First-principles data

S2 V1 (space group Ibam) by DFT (r2SCAN) → volume 27 Å³ per atom
Au2 K2 La1 Se2 (space group R-3m) by DFT (r2SCAN) → maximum plasma frequency over all directions 3.25 eV, electron group velocity at the Fermi surface 11.28 10⁵ m/s
Pt2 Sc1 Zr1 (space group Fm-3m) by DFT (r2SCAN) → lowest principal plasma energy 6.34 eV, solar absorptance of a flat surface 36 %, plasmonic figure of merit −ε′/ε″ at 633 nm 0.80, reflectance (633 nm) 61 %, light transmittance τ<sub>v</sub> of a layer of thickness 10 nm under daylight illumination 51 %, absolute reflectance anisotropy between polarizations at 633 nm 0 points
Ni6Ge2Si (space group P-62m) by DFT (r2SCAN) → rigidity modulus 54.9 GPa, Young's modulus 150 GPa
B5 Cr3 Mn1 Zn1 (space group Cmcm) by DFT (r2SCAN) → magnetic moment per atom 0.2 μ_B/atom
hexagonal WC (space group P-6m2), +3% biaxial strain in the (0001) plane by DFT (PBEsol) → room-temperature resistivity 13 μΩ cm; vs expt.: unstrained WC (P-6m2): resistivity = 19 μΩ cm
Ca5 La4 Pd6 (space group R3) by DFT (r2SCAN) → electron group velocity at the Fermi surface 1.98 10⁵ m/s
Hf1 Ir2 Mn1 (space group Fm-3m), double counting: fixed, kelvin: 600 by PBEsol+DMFT at 600 K with a fixed double counting, paramagnetic → DMFT bandgap E<sub>g</sub> in the PM phase 0.0 eV, max. long-lived local moment m<sub>z</sub> (DMFT, PM phase) 4.0 Bohr magnetons, maximum DMFT instantaneous local moment √⟨m_z²⟩ 4.11 Bohr magnetons
ThSn2S4 (space group I-42d) by r²SCAN+rVV10 → magnetic moment per atom 0.0 μ_B/atom
B2 PdCu (space group Pm-3m) by DFT (LDA) (remark: doubtful) → electronic density of states near the Fermi level (within about 0.2 eV) 0.684 states/eV per atom
As3 Cd1 Hg3 Rb1 (space group Pmm2) by DFT (PBE) → density 7.734 g/cm³, mean NN distance 2.893 Å, a-axis lattice constant 5.183 Å, b 5.237 Å, c 8.103 Å, avg. distance from Hg to its 5 NNs 2.983 Å
C1 V2 (space group P-3m1) by PET-OMAD-S (machine-learned potential) (remark: without LO-TO splitting) → highest Γ-point phonon frequency 697 cm⁻¹
β-TiCl<sub>3</sub>, double counting: following, kelvin: 600 by PBEsol+DMFT at 600 K → spectral weight on magnetic ions normalised to the total at the poorer edge of the DMFT energy gap, assigned 0 if there is no gap or a broad band sets it 0.0 %
Mg1 Ni2 P2 (space group I4/mmm) by DFT (r2SCAN) → magnetic moment per atom 0.0 μ_B/atom
RuWMo2 (space group Fm-3m) by DFT (PBEsol) → lowest optical phonon frequency at Γ (imaginary shown as negative) -58.84 cm⁻¹
MnFeNi6 (space group Fm-3m) by DFT (PBEsol) → volume 11 Å³ per atom
CaZnAsH (space group P3m1) by DFT (r2SCAN) → density 4.45 g/cm³, ΔE vs. competing phases 24 meV per atom, cohesion energy 2.98 eV/atom
O3 Sb2 (space group Cmme) by DFT (PBE) → density 3.60 g/cm³, ΔE vs. competing phases 30 meV per atom, cohesion energy 4.20 eV/atom; vs expt.: O3 Sb2 (phase not stated): density = 5.5 g/cm³ (specific gravity, commercial pigment or extender grade), cohesive energy = 4.0547 eV per atom (0 K)
In2 Y1 (space group P6<sub>3</sub>/mmc) by DFT (r2SCAN) → formation energy from the elements -0.5 eV/atom
rock-salt YP (space group Fm-3m) by DFT (r2SCAN) → formation energy from the elements -1.9 eV/atom; vs expt.: formation enthalpy = -73.7 kcal/mol (NaCl type)
CdSiO3 (space group R32) by DFT (PBEsol) → formation energy from the elements -1.9 eV/atom; vs expt.: CdSiO3 (phase not stated): formation enthalpy = -1189 kJ/mol (298 K)
Pr6Ni4O13 (space group Amm2) by r²SCAN+U → formation energy from the elements -2.7 eV/atom
Al1 Ni2 O6 Sr1 (space group C2/m) by DFT (r2SCAN) → volume 12 Å³ per atom
K1 O4 Sr1 Ta1 (space group Cmcm) by hybrid DFT (HSE06) → theoretical minimum direct energy gap 5.08 eV, density 5.86 g/cm³